Ba4Bi2O in I4mm, no. 107 | r2SCAN+rVV10 (remark: without LO-TO splitting) | top optical phonon: 217 cm-1
Fe8Sb2O15 in R32 | r2SCAN+U | largest atomic moment: 3.96 μB | magnetisation: 0.00 T | lead of parallel spins over the best other order: -188 meV per magnetic atom
CrBAsO in Pmc2_1, no. 26 | r2SCAN | nearest neighbours (B–O): 1.53 Å | nearest neighbours (B–As): 2.12 Å | nearest neighbours (Cr–O): 2.14 Å
PbNiSi2O6 in C2/c | r2SCAN+U | energy above hull: 20 meV/atom | density: 5.92 g/cm³ | formation energy with spin-orbit coupling: -2.360 eV/atom
Y3Au4Ga7 in C2/m, no. 12 | r2SCAN | permittivity at 633 nm (ε1): -11 | permittivity at 633 nm (ε2): 24
CdI2-type ZrTe2, +2% uniaxial strain along [11-20] | HSEsol | calculated band gap: 0.00 eV
Ni2ScGeO6 in P1, no. 1 | r2SCAN+U | Neel temperature: 90 K | mean field temperature: 139 K | Curie Weiss temperature: 58 K | magnon bandwidth: 89 meV | fastest magnon speed: 7.8 km/s | slowest magnon speed: 5.6 km/s
Y2Ni4CuGa3 in P-4m2, no. 115 | r2SCAN (remark: metallic, and in good metals electrons carry most of the heat) | bulk over shear modulus: 3.38 | longitudinal sound speed: 4.85 km/s | transverse sound speed: 2.23 km/s | mean sound speed: 2.52 km/s | Debye temperature: 300 K | minimum lattice thermal conductivity: 0.83 W/(m K)
Ca8NiAg2 in C2/m, no. 12 | r2SCAN | colour CIELAB (L*): 87 | colour CIELAB (a*): -2 | colour CIELAB (b*): 7 | colour CIELAB (C*): 7
Au8In2Sb in C2/m | r2SCAN | reflectance (450 nm): 68 % | reflectance (550 nm): 72 % | reflectance (633 nm): 72 % | reflectance (650 nm): 72 %
AgGaAl in P3m1, no. 156 | r2SCAN | reflectance (450 nm): 79 % | reflectance (550 nm): 76 % | reflectance (633 nm): 78 % | reflectance (650 nm): 78 %
Ta4Rh3 in P6/mmm | r2SCAN | plasma frequency: 4.20 eV | rms Fermi velocity: 4.10 ×10⁵ m/s | resistivity times mean free path: 13.2 ×10⁻¹⁶ Ω m² | lowest plasma frequency: 3.84 eV | highest plasma frequency: 4.84 eV | resistivity times mean free path along best axis: 10.4 ×10⁻¹⁶ Ω m²
ordered Hf0.5Zr0.5O2 in Pc, no. 7, Ti replacing Hf paired with Al replacing Zr, an ordered alloy | HSE06 (remark: the host may rearrange around Al_Zr–Ti_Hf(+1); the host may rearrange around Al_Zr–Ti_Hf(+2)) | transition level above valence band (+2/+1): 0.44 eV | transition level below conduction band (+2/+1): 5.14 eV
Ag2NiF8 in P21/c | r2SCAN+U shifted to the HSE06 gap | refractive index at 589 nm (along b): 1.72 | refractive index at 589 nm (at 28° from c): 2.39 | refractive index at 589 nm (at 47° from a): 2.45
Sc6NbIn5 in Cmmm | r2SCAN | resistivity times mean free path along worst axis: 29.4 ×10⁻¹⁶ Ω m²
Y6WO12 in R-3, no. 148 | HSE06+BSE | binding energy of the lowest direct exciton: 1.069 eV | energy of the lowest bright exciton: 4.077 eV | refractive index at 589 nm with excitons: 2.163
Ba2ZnAs2 in Cmc21 | r2SCAN+rVV10 | elastic constant (C44): 18.6 GPa | elastic constant (C55): 26.3 GPa | elastic constant (C66): 32.7 GPa
Pt3SeS2 in C2/c | r2SCAN | volume: 19.6 Å³/atom
SrPd4As2 in P42/mnm, (201) surface | r2SCAN | surface energy: 1.03 J/m2
BaLaCuTeS2 in Cmcm, no. 63, electron carriers | HSE06 with spin–orbit coupling | Seebeck coefficient at 300 K (doping 1e+18 per cm³): -450 μV/K | Seebeck coefficient at 300 K (doping 1e+19 per cm³): -255 μV/K | Seebeck coefficient at 300 K (doping 1e+20 per cm³): -93 μV/K | Seebeck coefficient at 300 K (doping 1e+21 per cm³): -23 μV/K
ScSnF7 in P2_1/c, no. 14 | r2SCAN | electron mass (at 17° from the normal to the ab plane): 1.1 m_e | electron mass (along b): 1.4 m_e | electron mass (at 17° from a): 1.6 m_e
fluorite-type PtAl2 in Fm-3m, no. 225 | r2SCAN | elastic constant (C11): 192 GPa | elastic constant (C12): 118 GPa | elastic constant (C44): 49.9 GPa
CsRbK2Pt2Te4 in C2, no. 5, -0.5% biaxial strain in the (010) plane | HSE06 | calculated smallest direct gap: 2.162 eV | energy relative to the unstrained cell: 0.369 meV/atom | mean in-plane stress, positive in tension: -0.338 GPa
Ca3In2Si3O12 garnet, O vacancy | HSE06 (remark: further charges may be stable) | transition level above valence band (+2/0): 3.37 eV | transition level below conduction band (+2/0): 2.29 eV
PdCu2Au2Zn2 in C2/m, no. 12 | r2SCAN | elastic constant (C11): 197 GPa | elastic constant (C12): 143 GPa | elastic constant (C13): 131 GPa | elastic constant (C22): 157 GPa | elastic constant (C23): 133 GPa | elastic constant (C33): 169 GPa
Pd5In7 in I4mm, no. 107 | PBEsol | volume: 20.1 Å³/atom
BiGa3(BO3)4 in R32, at 600 K | r2SCAN | lattice thermal conductivity (a): 3.2 W/(m K) | lattice thermal conductivity (b): 3.2 W/(m K) | lattice thermal conductivity (c): 3.3 W/(m K)
Rb2C2O4 in Pbam, no. 55 | r2SCAN | elastic constant (C11): 71.4 GPa | elastic constant (C12): 27.8 GPa | elastic constant (C13): 16.1 GPa | elastic constant (C22): 60.1 GPa | elastic constant (C23): 16.3 GPa | elastic constant (C33): 46.8 GPa
Ti3CN2 in Immm, no. 71 | r2SCAN | shear modulus: 207 GPa | Young's modulus: 501 GPa | Poisson ratio: 0.21 | density: 5.25 g/cm³ | hydrostatic bulk modulus: 286 GPa | universal anisotropy index: 0.01
cubic SrTiO3 | HSE06 | calculated least direct gap: 3.73 eV | calculated band gap with spin-orbit coupling: 3.34 eV; vs experimental value: smallest direct gap = 3.75 eV (cubic perovskite, Γ-Γ), band gap = 3.25 eV (cubic perovskite)
olivine-type Cd2GeO4 | r2SCAN | energy of formation: -1.56 eV/atom
Cd4ZnO5 in I4 | r2SCAN | gap slope with pressure: 18.2 meV/GPa | calculated gap slope with log volume: -2.62 eV | hydrostatic bulk modulus: 144 GPa